We ran WC on BeZn₃S₄ (I-42m) (remark: doubtful: it includes the strain energy of another functional's geometry) and found that its energy relative to the P-43m structure is -5.82 meV/atom.